First-principles data

We ran r2SCAN on L10 FePt (at 600 K) (remark: metallic, and in good metals electrons carry most of the heat; by PBEsol, their part is 190 W/(m K) at 300 K; the lattice part leaves out scattering by electrons, so may be too high) and found that its phononic part of the thermal conductivity for heat flow along the crystallographic a axis is 4.5 W/m-K, its LTC along the b-axis is 4.5 W/m-K and its lattice part of the thermal conductivity along c is 2.9 W/m-K.

We ran r2SCAN+rVV10 on Ba₄ZrAs₄ (space group P4₂/nmc, tetragonal) (at 300 K) and found that its phononic part of the thermal conductivity for heat flow along the crystallographic a axis is 1.3 W/m-K, its LTC along the b-axis is 1.3 W/m-K and its lattice part of the thermal conductivity along c is 1.3 W/m-K.

We ran r2SCAN on Li₃AsO₄ (space group Pmn2₁, orthorhombic) (at 600 K) and found that its phonon thermal conductivity is 6.8 W/m-K, its lattice thermal conductivity κ_pure of isotopically pure material is 6.9 W/m-K, its κ_lat (grain size 100 nm) is 5.3 W/m-K, its thermal diffusivity of the lattice is 1.9 mm²/s, its volumetric heat capacity at constant volume is 3.60 MJ/(m³ K) and its heat-capacity-weighted anharmonic linewidth (% of frequency) is 3.1.

When Ca₃Al₃N₅ (space group P1̄, triclinic) (at 300 K) is calculated with r2SCAN, the phonon thermal conductivity is 5.3 W/m-K, the lattice thermal conductivity κ_pure of isotopically pure material is 5.3 W/m-K, the κ_lat (grain size 100 nm) is 3.6 W/m-K, the thermal diffusivity of the lattice is 2.4 mm²/s, the volumetric heat capacity at constant volume is 2.26 MJ/(m³ K) and the heat-capacity-weighted anharmonic linewidth (% of frequency) is 1.6.

We ran r2SCAN on ScAlN2 (space group Pmc21) (at 600 K) and found that its phonon thermal conductivity is 24 W/m-K, its lattice thermal conductivity κ_pure of isotopically pure material is 24 W/m-K, its κ_lat (grain size 100 nm) is 16 W/m-K, its thermal diffusivity of the lattice is 7.9 mm²/s, its volumetric heat capacity at constant volume is 3.06 MJ/(m³ K) and its heat-capacity-weighted anharmonic linewidth (% of frequency) is 1.2.

We ran r2SCAN on AuCrSe4 (space group P2/m) (at 300 K) and found that its phonon thermal conductivity is 12 W/m-K, its lattice thermal conductivity κ_pure of isotopically pure material is 12 W/m-K, its κ_lat (grain size 100 nm) is 6.8 W/m-K, its thermal diffusivity of the lattice is 6.8 mm²/s, its volumetric heat capacity at constant volume is 1.73 MJ/(m³ K) and its heat-capacity-weighted anharmonic linewidth (% of frequency) is 0.65.

When AgCd₂AlS₄ (space group I4̄2m, tetragonal) (at 300 K) is calculated with r2SCAN, the phonon thermal conductivity is 2.2 W/m-K, the lattice thermal conductivity κ_pure of isotopically pure material is 2.2 W/m-K, the κ_lat (grain size 100 nm) is 1.2 W/m-K, the thermal diffusivity of the lattice is 1.4 mm²/s, the volumetric heat capacity at constant volume is 1.61 MJ/(m³ K) and the heat-capacity-weighted anharmonic linewidth (% of frequency) is 2.5.

We ran r2SCAN on Ag₂HfF₆ (space group P6̄2m, hexagonal) (at 300 K) and found that its phonon thermal conductivity is 1.8 W/m-K, its lattice thermal conductivity κ_pure of isotopically pure material is 1.8 W/m-K, its κ_lat (grain size 100 nm) is 1.7 W/m-K, its thermal diffusivity of the lattice is 0.62 mm²/s, its volumetric heat capacity at constant volume is 2.92 MJ/(m³ K) and its heat-capacity-weighted anharmonic linewidth (% of frequency) is 6.9.

When Ti₃O (space group P312, trigonal) (at 600 K) is calculated with r2SCAN (remark: metallic, and in good metals electrons carry most of the heat; the lattice part leaves out scattering by electrons, so may be too high), the phononic part of the thermal conductivity for heat flow along the crystallographic a axis is 7.2 W/m-K, the LTC along the b-axis is 7.2 W/m-K and the lattice part of the thermal conductivity along c is 8.7 W/m-K.

We ran r2SCAN+U on gaspéite (NiCO₃) (at 600 K) and found that its phonon thermal conductivity is 6.9 W/m-K, its lattice thermal conductivity κ_pure of isotopically pure material is 6.9 W/m-K, its κ_lat (grain size 100 nm) is 5.7 W/m-K, its thermal diffusivity of the lattice is 1.8 mm²/s, its volumetric heat capacity at constant volume is 3.77 MJ/(m³ K) and its heat-capacity-weighted anharmonic linewidth (% of frequency) is 2.3.

When MgBeSn2P4 (space group I-4) (at 600 K) is calculated with r2SCAN, the phonon thermal conductivity is 9.2 W/m-K, the lattice thermal conductivity κ_pure of isotopically pure material is 9.5 W/m-K, the κ_lat (grain size 100 nm) is 4.5 W/m-K, the thermal diffusivity of the lattice is 5.1 mm²/s, the volumetric heat capacity at constant volume is 1.78 MJ/(m³ K) and the heat-capacity-weighted anharmonic linewidth (% of frequency) is 1.3.

When CsNdZnTe₃ (space group Cmcm, orthorhombic) (at 300 K) is calculated with r2SCAN+rVV10, the phononic part of the thermal conductivity for heat flow along the crystallographic a axis is 1.5 W/m-K, the LTC along the b-axis is 0.40 W/m-K and the lattice part of the thermal conductivity along c is 0.88 W/m-K.

When PbFeP₂O₇ (space group P2₁/c, monoclinic) (at 300 K) is calculated with r2SCAN+U, the phonon thermal conductivity is 1.2 W/m-K, the lattice thermal conductivity κ_pure of isotopically pure material is 1.2 W/m-K, the κ_lat (grain size 100 nm) is 1.0 W/m-K, the thermal diffusivity of the lattice is 0.56 mm²/s, the volumetric heat capacity at constant volume is 2.14 MJ/(m³ K) and the heat-capacity-weighted anharmonic linewidth (% of frequency) is 3.2.

We ran r2SCAN+rVV10 on AgGaSnSe₄ (space group I4̄, tetragonal) (at 600 K) and found that its phonon thermal conductivity is 0.93 W/m-K, its lattice thermal conductivity κ_pure of isotopically pure material is 0.93 W/m-K, its κ_lat (grain size 100 nm) is 0.69 W/m-K, its thermal diffusivity of the lattice is 0.61 mm²/s, its volumetric heat capacity at constant volume is 1.53 MJ/(m³ K) and its heat-capacity-weighted anharmonic linewidth (% of frequency) is 5.1.

We ran r2SCAN on SrSiO3 (space group Pm-3m) (at 600 K) and found that its phonon thermal conductivity is 8.2 W/m-K, its lattice thermal conductivity κ_pure of isotopically pure material is 8.2 W/m-K, its κ_lat (grain size 100 nm) is 6.6 W/m-K, its thermal diffusivity of the lattice is 2.1 mm²/s, its volumetric heat capacity at constant volume is 3.87 MJ/(m³ K) and its heat-capacity-weighted anharmonic linewidth (% of frequency) is 5.0.

When AgGe₂As₃ (space group Cc, monoclinic) (at 300 K) is calculated with r2SCAN (remark: metallic, and in good metals electrons carry most of the heat; the lattice part leaves out scattering by electrons, so may be too high), the phononic part of the thermal conductivity for heat flow along the crystallographic a axis is 4.5 W/m-K, the LTC along the b-axis is 3.6 W/m-K and the lattice part of the thermal conductivity along c is 3.9 W/m-K.

When Ba₂YScS₅ (space group Cmc2₁, orthorhombic) (at 600 K) is calculated with r2SCAN+rVV10, the phonon thermal conductivity is 1.2 W/m-K, the lattice thermal conductivity κ_pure of isotopically pure material is 1.2 W/m-K, the κ_lat (grain size 100 nm) is 1.0 W/m-K, the thermal diffusivity of the lattice is 0.77 mm²/s, the volumetric heat capacity at constant volume is 1.56 MJ/(m³ K) and the heat-capacity-weighted anharmonic linewidth (% of frequency) is 4.5.

When Ba3Si6O12N2 (space group P-3) (at 600 K) is calculated with r2SCAN, the phononic part of the thermal conductivity for heat flow along the crystallographic a axis is 2.3 W/m-K, the LTC along the b-axis is 2.3 W/m-K and the lattice part of the thermal conductivity along c is 1.2 W/m-K.

We ran r2SCAN on K2LiAlP2 (space group Ibam) (at 300 K) and found that its phonon thermal conductivity is 4.0 W/m-K, its lattice thermal conductivity κ_pure of isotopically pure material is 4.1 W/m-K, its κ_lat (grain size 100 nm) is 3.0 W/m-K, its thermal diffusivity of the lattice is 2.5 mm²/s, its volumetric heat capacity at constant volume is 1.62 MJ/(m³ K) and its heat-capacity-weighted anharmonic linewidth (% of frequency) is 1.5.

We ran r2SCAN on CrON (space group C2/m, monoclinic) (at 300 K) and found that its phononic part of the thermal conductivity for heat flow along the crystallographic a axis is 34 W/m-K, its LTC along the b-axis is 33 W/m-K and its lattice part of the thermal conductivity along c is 42 W/m-K.

We ran r2SCAN+rVV10 on CdBeTe₂ (space group Pna2₁, orthorhombic) (at 300 K) and found that its phononic part of the thermal conductivity for heat flow along the crystallographic a axis is 5.3 W/m-K, its LTC along the b-axis is 6.1 W/m-K and its lattice part of the thermal conductivity along c is 6.0 W/m-K.

When LaMnSbO₆ (space group P312, trigonal) (at 300 K) is calculated with r2SCAN+U, the phononic part of the thermal conductivity for heat flow along the crystallographic a axis is 9.2 W/m-K, the LTC along the b-axis is 9.2 W/m-K and the lattice part of the thermal conductivity along c is 7.2 W/m-K.

When W3MoTe2Se6 (space group P-6m2) (at 300 K) is calculated with r2SCAN+rVV10, the phonon thermal conductivity is 29 W/m-K, the lattice thermal conductivity κ_pure of isotopically pure material is 31 W/m-K, the κ_lat (grain size 100 nm) is 13 W/m-K, the thermal diffusivity of the lattice is 17 mm²/s, the volumetric heat capacity at constant volume is 1.77 MJ/(m³ K) and the heat-capacity-weighted anharmonic linewidth (% of frequency) is 0.27.

When Mn₃PdO₈ (space group R3̄m, rhombohedral) (at 300 K) is calculated with r2SCAN+U+rVV10, the phononic part of the thermal conductivity for heat flow along the crystallographic a axis is 120 W/m-K, the LTC along the b-axis is 120 W/m-K and the lattice part of the thermal conductivity along c is 5.3 W/m-K.